DFT results

r²SCAN predicts that Nb1 Ru1 Si2 Y2 (P-4m2) has a resistivity times mean free path along worst axis of 58.7 ×10⁻¹⁶ Ω m².
r²SCAN gives V3Mo2Ru (Cmmm) a resistivity times mean free path along worst axis of 9.57 ×10⁻¹⁶ Ω m².
r²SCAN gives Sc2PtAl (P4/mmm) a resistivity times mean free path along worst axis of 24.6 ×10⁻¹⁶ Ω m².
r²SCAN gives Ba2GaGe3 (Fmmm) a resistivity times mean free path along worst axis of 66.4 ×10⁻¹⁶ Ω m².
r²SCAN gives Ag1 Ga4 Ni5 (P4/mmm) a resistivity times mean free path along worst axis of 10.2 ×10⁻¹⁶ Ω m².
r²SCAN gives Ca2 Ga1 Ni4 Sn3 (P-4m2) a resistivity times mean free path along worst axis of 21.2 ×10⁻¹⁶ Ω m².
r²SCAN gives Co1 Nb1 Ti1 (Cmcm) a resistivity times mean free path along worst axis of 23.2 ×10⁻¹⁶ Ω m² and a spin polarisation of current of -20 %.
r²SCAN gives YPdCuSn2 (I-4m2) a resistivity times mean free path along worst axis of 18.5 ×10⁻¹⁶ Ω m².
r²SCAN predicts that Al2 Ge1 Pd8 (Immm) has a resistivity times mean free path along worst axis of 17.2 ×10⁻¹⁶ Ω m².
r²SCAN gives Au4 Ca2 Ge3 In1 (P-4m2) a resistivity times mean free path along worst axis of 16.6 ×10⁻¹⁶ Ω m².
r²SCAN gives Cu3 Ga2 La3 (Cmcm) a resistivity times mean free path along worst axis of 22.8 ×10⁻¹⁶ Ω m².
r²SCAN gives Mo1 Sc8 (I4/mmm) a resistivity times mean free path along worst axis of 36.3 ×10⁻¹⁶ Ω m².
r²SCAN gives Pt6ZnGa (P4/mmm) a resistivity times mean free path along worst axis of 8.84 ×10⁻¹⁶ Ω m².
r²SCAN gives YSc5Al6 (Immm) a resistivity times mean free path along worst axis of 25.5 ×10⁻¹⁶ Ω m².
r²SCAN gives Y5Pd2Pt (I4/mcm) a resistivity times mean free path along worst axis of 38.8 ×10⁻¹⁶ Ω m² and a spin polarisation of current of -3 %.
r²SCAN predicts that Ca1 O6 Pt2 (P-31m) has a resistivity times mean free path along worst axis of 42.4 ×10⁻¹⁶ Ω m² and a spin polarisation of current of -100 %.
r²SCAN predicts that Ag1 Ca5 Sn4 (P4/mmm) has a resistivity times mean free path along worst axis of 77.3 ×10⁻¹⁶ Ω m².
r²SCAN gives ordered Ta0.25Nb0.75Mo2 (Immm) a resistivity times mean free path along worst axis of 10.1 ×10⁻¹⁶ Ω m².
r²SCAN gives Ca1 Fe3 Si2 (P63/mmc) a resistivity times mean free path along worst axis of 84.7 ×10⁻¹⁶ Ω m² and a spin polarisation of current of 43 %.
r²SCAN gives B2 Be1 Mg2 Rh5 (P4/mbm) a resistivity times mean free path along worst axis of 27.0 ×10⁻¹⁶ Ω m².
r²SCAN gives Co6 Fe1 (I4/mmm) a resistivity times mean free path along worst axis of 8.14 ×10⁻¹⁶ Ω m² and a spin polarisation of current of 58 %.
r²SCAN predicts that Al5 Ba3 (P63/mmc) has a resistivity times mean free path along worst axis of 41.9 ×10⁻¹⁶ Ω m².
r²SCAN predicts that As1 Cu1 Pd6 (I4/mmm) has a resistivity times mean free path along worst axis of 18.0 ×10⁻¹⁶ Ω m².
r²SCAN predicts that Al9 Cu11 (C2/m) has a resistivity times mean free path along worst axis of 16.3 ×10⁻¹⁶ Ω m².
r²SCAN predicts that C1 N3 O4 Y8 (R-3m) has a resistivity times mean free path along worst axis of 15.8 ×10⁻¹⁶ Ω m².
r²SCAN predicts that Au5 Nb1 Zr6 (Cmmm) has a resistivity times mean free path along worst axis of 15.7 ×10⁻¹⁶ Ω m².
r²SCAN gives Al1 Hf1 Ir1 (Cmcm) a resistivity times mean free path along worst axis of 19.3 ×10⁻¹⁶ Ω m².
r²SCAN predicts that ordered Ba2.5Sr0.5Pd2 (C2/m) has a resistivity times mean free path along worst axis of 49.7 ×10⁻¹⁶ Ω m² and a spin polarisation of current of 12 %.
r²SCAN gives SrRh2Sb (R-3m) a resistivity times mean free path along worst axis of 161 ×10⁻¹⁶ Ω m².
r²SCAN gives Sc4Ni2RhIn (R-3m) a resistivity times mean free path along worst axis of 41.4 ×10⁻¹⁶ Ω m².
r2SCAN+U predicts that Al1 Co1 Ir1 O6 (P-31c) has a resistivity times mean free path along worst axis of 139 ×10⁻¹⁶ Ω m².
r²SCAN gives Co1 Ni1 Zr6 (Amm2) a resistivity times mean free path along worst axis of 30.6 ×10⁻¹⁶ Ω m².